First-principles data

Fe2Si [P63/mmc] was studied in PET-OMat-S (machine-learned potential), where its unit cell volume equals 67.59 Å³ and its number of atoms in the cell equals 6.